First-principles data

We ran DFT (r2SCAN) on Pt₄Sr₂As₃ in I4̄m2 and found that its interband ε2 (3 eV) is 12 and its interband ε2 (5 eV) is 6.0.

When AlGa₂Nb in I4/mmm is calculated with DFT (r2SCAN), the interband ε2 (3 eV) is 28 and the interband ε2 (5 eV) is 19.

When InFeRh₂ in P4/mmm is calculated with DFT (r2SCAN), the interband ε2 (0.5 eV) is 35, the interband ε2 (0.75 eV) is 25, the interband ε2 (1 eV) is 24, the interband ε2 (1.25 eV) is 27, the interband ε2 (1.5 eV) is 36 and the interband ε2 (2 eV) is 31.

When AlAu₃La₂ in Fmmm is calculated with DFT (r2SCAN), the interband ε2 (3 eV) is 5.7 and the interband ε2 (5 eV) is 7.4.

We ran DFT (r2SCAN) on InNaGe in F4̄3m and found that its interband ε2 (3 eV) is 40 and its interband ε2 (5 eV) is 5.0.

When TaRh5Zn4 in P4/mmm is calculated with DFT (r2SCAN), the interband ε2 (0.5 eV) is 75, the interband ε2 (0.75 eV) is 49, the interband ε2 (1 eV) is 33, the interband ε2 (1.25 eV) is 24, the interband ε2 (1.5 eV) is 21 and the interband ε2 (2 eV) is 19.

When Pd₁₅Mg₄Ca in P4/mmm is calculated with DFT (r2SCAN), the interband ε2 (3 eV) is 11 and the interband ε2 (5 eV) is 5.0.

When Zn₂Pd₉Sc in P4/mmm is calculated with DFT (r2SCAN), the interband ε2 (3 eV) is 11 and the interband ε2 (5 eV) is 6.1.

We ran DFT (r2SCAN) on Mn₂WTi in P4/mmm and found that its interband ε2 (3 eV) is 29 and its interband ε2 (5 eV) is 16.

We ran DFT (r2SCAN) on Hf3TiC2As2 in P3m1 and found that its interband ε2 (3 eV) is 14 and its interband ε2 (5 eV) is 10.

When Au₃Pd₄Ta in C2/m is calculated with DFT (r2SCAN), the interband ε2 (3 eV) is 17 and the interband ε2 (5 eV) is 7.0.

We ran DFT (r2SCAN) on Zn₁₇HfLa in R3m and found that its interband ε2 (3 eV) is 21 and its interband ε2 (5 eV) is 6.4.

When LaZnAsN in R3m is calculated with DFT (r2SCAN), the interband ε2 (0.5 eV) is 26, the interband ε2 (0.75 eV) is 19, the interband ε2 (1 eV) is 7.6, the interband ε2 (1.25 eV) is 8.7, the interband ε2 (1.5 eV) is 11 and the interband ε2 (2 eV) is 3.3.

When NbTa₂In₂S₆ in R32 is calculated with DFT (r2SCAN), the interband ε2 (3 eV) is 9.2 and the interband ε2 (5 eV) is 11.

We ran DFT (r2SCAN) on ZnAu₅Pd₆ in Cmmm and found that its interband ε2 (0.5 eV) is 25, its interband ε2 (0.75 eV) is 21, its interband ε2 (1 eV) is 30, its interband ε2 (1.25 eV) is 31, its interband ε2 (1.5 eV) is 29 and its interband ε2 (2 eV) is 17.

We ran DFT (r2SCAN) on Ni₆MnHf in P4/mmm and found that its interband ε2 (3 eV) is 21 and its interband ε2 (5 eV) is 8.9.

When Ga₅InNi₂ in Immm is calculated with DFT (r2SCAN), the interband ε2 (3 eV) is 21 and the interband ε2 (5 eV) is 7.1.

When AgZn4Ga in C2/m is calculated with DFT (r2SCAN), the interband ε2 (0.5 eV) is 60, the interband ε2 (0.75 eV) is 56, the interband ε2 (1 eV) is 44, the interband ε2 (1.25 eV) is 40, the interband ε2 (1.5 eV) is 42 and the interband ε2 (2 eV) is 26.

When ZnRhRuTi in F4̄3m is calculated with DFT (r2SCAN), the interband ε2 (3 eV) is 32 and the interband ε2 (5 eV) is 9.0.

We ran DFT (r2SCAN) on PtIrMgSc in P4mm and found that its interband ε2 (0.5 eV) is 50, its interband ε2 (0.75 eV) is 105, its interband ε2 (1 eV) is 86, its interband ε2 (1.25 eV) is 51, its interband ε2 (1.5 eV) is 31 and its interband ε2 (2 eV) is 16.

We ran DFT (r2SCAN) on Sc3AgGa12 in P4/mmm and found that its interband ε2 (3 eV) is 13 and its interband ε2 (5 eV) is 7.2.

When EuBa₂O₄ in I4/mmm is calculated with DFT (r2SCAN), the interband ε2 (3 eV) is 0.42 and the interband ε2 (5 eV) is 0.38.

We ran DFT (r2SCAN) on Hf4NbPd3 in P4/mmm and found that its interband ε2 (0.5 eV) is 117, its interband ε2 (0.75 eV) is 70, its interband ε2 (1 eV) is 45, its interband ε2 (1.25 eV) is 30, its interband ε2 (1.5 eV) is 22 and its interband ε2 (2 eV) is 11.

We ran DFT (r2SCAN) on PdCoSr₂N in P4/mmm and found that its interband ε2 (0.5 eV) is 17, its interband ε2 (0.75 eV) is 23, its interband ε2 (1 eV) is 24, its interband ε2 (1.25 eV) is 13, its interband ε2 (1.5 eV) is 13 and its interband ε2 (2 eV) is 16.